First-principles data

formula; symmetry; theory; result
Al1 In1 S1 Se2; #169; r²SCAN+rVV10; unit cell volume (30 atoms) 765.9 Å³
Cu1 Mg1 Se4 Zn2; #121; GGA-PBEsol; "cell volume 361.8 Å³; number of formula units Z 2"
ordered ZnS0.5Te0.5; #156; Stillinger-Weber (force field); "cell volume (12 atoms) 290.1 Å³; volume per atom 24.17 Å³"
Hg3Al3S3I2Br; P31m; PET-OMat-S+D3(BJ) (machine-learned potential); "unit cell volume (Z = 1) 342.7 Å³; volume per atom 28.56 Å³"